First-principles data

Bi₃TeSe₂ (space group P3̄m1); GFN1-xTB (tight binding); volume of the unit cell: 337.4 Å³; number of atoms in the cell: 12
FeThS₃ (space group Cmcm); r2SCAN+rVV10; volume of the unit cell (Z = 4): 393.4 Å³
TlY₂O₃Cl₃ (space group P3̄m1); r2SCAN+rVV10; volume of the unit cell (18 atoms): 343.1 Å³
Ba2Sb2Te5 (space group Pnnm); r²SCAN; volume of the unit cell (Z = 8): 2730 Å³
thortveitite (scandium disilicate); GGA-PBEsol; volume of the unit cell: 253.0 Å³; number of atoms in the cell: 22
ScSb₃Te₆ (space group R3̄m); r2SCAN+rVV10; volume of the unit cell (hexagonal axes, Z = 6): 1943 Å³
Y₂W (space group I4/mmm); HSE; volume of the unit cell: 159.4 Å³; number of formula units Z: 2
Ca₂LaCu (space group P4mm); r²SCAN; volume of the unit cell (Z = 1): 129.7 Å³
CuAl (space group Pmma); LDA; volume of the unit cell: 50.27 Å³; number of atoms in the cell: 4; volume per atom: 12.57 Å³
WSSe (space group P6̄m2); PBE+D3(BJ); volume of the unit cell (6 atoms): 111.5 Å³
ZrMoNiSi₃ (space group Amm2); HSE; volume of the unit cell (Z = 2): 177.7 Å³
MgTa₁₀O₂₆ (space group Pc); r²SCAN; volume of the unit cell: 893.9 Å³; number of atoms in the cell: 74